Simulation summary

According to PET-OMat-S (machine-learned potential), Ga4B2P5Sb in P3m1 has a volume of 19 A^3/atom.

According to DFT-r2SCAN, ScZr7Ru in P1 (no spin) has a volume of 22 A^3/atom.